DFT results

We ran r2SCAN meta-GGA on Fr₅CuO₂Te (P4/mmm) (-2% biaxial strain in the (110) plane) and found that its calculated bandgap is 0.56 eV. When ZnAl₅O₈ (F-43m) is calculated with DFT (PBEsol), the magnetization M is 0.00 μ_B/atom. When La2Cu4Ga3Ge (P-4m2) is calculated with r2SCAN meta-GGA, the shear modulus is 41.6 GPa, the Young's modulus is 109 GPa, the Poisson's ratio is 0.31, the D_calc is 7.39 g/cm3, the bulk modulus is 94.4 GPa and the universal anisotropy is 0.41. When tetragonal AgInSe₂ (110) on a cubic CdS (110) substrate is calculated with r2SCAN+rVV10, the work of separation W_sep is 0.977 J/m², the shortest interfacial contact distance is 2.45 Å and the dipole-induced potential shift at the interface is 0.173 eV. When the point defect Fᵢ in Co₂Al₅ (P6₃/mmc) is calculated with r2SCAN meta-GGA, the binding energy of an extra fluorine atom to the host lattice is 1.94 eV, the relaxation volume of one F interstitial is 9.1 Å³ and the change in total magnetization of the cell upon insertion of one F atom is 0.00 μB. When K₃Tb₂ErO₆ (C2/m) is calculated with r2SCAN meta-GGA, the average partial charge on potassium by Bader partitioning is 0.81 e, the average partial charge on terbium by Bader partitioning is 2.11 e, the average partial charge on erbium by Bader partitioning is 2.12 e and the average partial charge on oxygen by Bader partitioning is -1.46 e. We ran BEEF-vdW, with its ensemble's spread on CsCl-type ZrIr and found that its formation energy is -0.80 eV atom⁻¹. We ran r2SCAN meta-GGA on AuGaCr4S8 (F-43m) and found that its mean-field estimate of the ordering temperature is 242 K, its Weiss constant θ is 203 K, its magnon band width is 59 meV and its largest spin-wave velocity is 2.5 km s⁻¹. We ran r2SCAN+U shifted to the HSE06 gap on LaCrWO6 (P-31c) and found that its refractive index in the long-wavelength limit is 2.11, its ion-clamped dielectric constant is 4.44, its n at 589 nm is 2.17, its double refraction at long wavelengths is 0.065, its double refraction for 589 nm light is 0.074 and its constringence is 24. When Li₂SrSnSe₄ (I-42m) is calculated with r2SCAN+rVV10, the energy above the convex hull is 0.0 meV atom⁻¹, the cohesive energy E_c is 3.76 eV atom⁻¹, the D_calc is 4.41 g/cm3 and the formation energy per atom including spin-orbit coupling is -1.322 eV atom⁻¹. We ran r2SCAN meta-GGA on CoAl₂Cr₃S₈ (R3m) (at 300 K) and found that its heat-carrier mean free path (median) is 140 nm, its median velocity of the phonons responsible for heat conduction is 3.6 km s⁻¹ and its median lifetime of heat-carrying phonons is 28 ps. We ran r2SCAN meta-GGA on Mn₄Co₂GeSi (P-4m2) and found that its N_3d(E_F) of Mn in states/(eV·Mn atom) is 0.23, its N_3d(E_F) of Co in states/(eV·Co atom) is 0.32, its N_4s(E_F) of Ge in states/(eV·Ge atom) is 0.012, its N_4p(E_F) of Ge in states/(eV·Ge atom) is 0.079 and its N_3p(E_F) of Si in states/(eV·Si atom) is 0.075. We ran DFT (PBEsol) on the point defect Cd_Sn× in Cd₃ZnSn₂O₈ (Imm2) (28-atom cell) and found that its net μ_spin per cell is 1.93 μB and its largest on-site spin moment is 0.319 μB. We ran r2SCAN meta-GGA on HfTaB₂ (Amm2) and found that its ratio of the two largest principal plasma energies (smaller/larger) is 0.57, its solar absorptance α_s (flat surface) is 48 %, its visible light transmittance of a film 200 nm thick is 0.00 %, its plasmonic FOM (−Re ε/Im ε) at 555 nm is 0.00, its reflectance R at λ = 555 nm is 49 % and its difference in reflectivity between polarization directions at a wavelength of 555 nm is 4 points. We ran r2SCAN with HSE06 band edges on the point defect Mg_Al in In₃AlN₄ (Cm) (in equilibrium with the phases into which the crystal would decompose) and found that its E_f(q = 0, E_F = E_VBM) is 1.25 eV and its E_f(q = -1, E_F = E_VBM) is 1.30 eV. We ran r2SCAN meta-GGA on La3Pt2Zn4 (C2/m) and found that its 11 component of the elastic stiffness tensor in Voigt notation is 84.2 GPa, its 12 component of the elastic stiffness tensor in Voigt notation is 74.2 GPa, its 13 component of the elastic stiffness tensor in Voigt notation is 58.4 GPa, its 22 component of the elastic stiffness tensor in Voigt notation is 122 GPa, its 23 component of the elastic stiffness tensor in Voigt notation is 72.7 GPa and its 33 component of the elastic stiffness tensor in Voigt notation is 101 GPa. We ran r2SCAN meta-GGA on HfZr₃Pd₄ (Pm) and found that its L* (CIELAB colour) is 77, its CIELAB a* is -1, its colour coordinate b* is 9 and its metric chroma C*_ab is 9. When LaMgON (Pca2₁) is calculated with r2SCAN meta-GGA, the distance between the nearest magnesium and oxygen atoms is 1.96 Å, the distance between the nearest magnesium and nitrogen atoms is 2.13 Å and the distance between the nearest lanthanum and oxygen atoms is 2.42 Å. When Ba5Pd2Zn5 (C2/m) is calculated with r2SCAN meta-GGA, the Ba 5p orbital occupancy per atom is 6.0, the occupied Ba 5p band centre relative to E_F is -14.15 eV, the Pd 4d orbital occupancy per atom is 9.7, the occupied Pd 4d band centre relative to E_F is -2.93 eV, the Zn 3d orbital occupancy per atom is 10 and the occupied Zn 3d band centre relative to E_F is -7.39 eV. When Ir₂In₂Ga (Immm) is calculated with r2SCAN meta-GGA, the bulk elastic modulus is 159 GPa. We ran r2SCAN meta-GGA on FeCoIrZn (F-43m) and found that its distance between the nearest cobalt and zinc atoms is 2.54 Å, its distance between the nearest iron and cobalt atoms is 2.54 Å and its distance between the nearest iron and iridium atoms is 2.54 Å. When CsPrS2 (P63/mmc) is calculated with HSE06 hybrid DFT, the ion-clamped dielectric constant is 4.50, the index of refraction (n) is 2.12, the double refraction is 0.144, the R (below E_g) is 0.129 and the electronic polarizability α_e is 16.1 Å³ per formula unit. When NaCdAsO₄ (Pnma) is calculated with r2SCAN meta-GGA, the bulk-to-shear modulus ratio is 2.40, the longitudinal wave velocity is 5.13 km s⁻¹, the transverse elastic wave velocity v_t is 2.65 km s⁻¹, the average elastic wave velocity v_m is 2.97 km s⁻¹, the Debye temperature (Θ_D) is 370 K and the minimal lattice thermal conductivity (k_min) is 1.0 W/mK. When Mg4PtAu (P4/mmm) is calculated with r2SCAN meta-GGA, the N_5d(E_F) of Pt in states/(eV·Pt atom) is 0.11 and the N_5d(E_F) of Au in states/(eV·Au atom) is 0.030.